Calculated properties

[DFT-LDA] Nb1 O5 Ta1 [Pm, #6], (010)-plane biaxial strain: -1%: computed bandgap energy = 1.51 eV
[DFT-LDA] Mg2Si [Fm-3m] (remark: doubtful: the gap is so narrow that the bands may be crossed or inverted): computed bandgap energy = 0.12 eV; vs lab value: band gap 0.77 eV (antifluorite, 0 K)
[HSE06 hybrid DFT] Li4SnCO6 [C2], at 16 GPa: computed bandgap energy = 5.74 eV
[HSE06 hybrid DFT] LiYF4 [I41/a]: computed bandgap energy = 10.41 eV; vs lab value: band gap 10.0 eV (scheelite)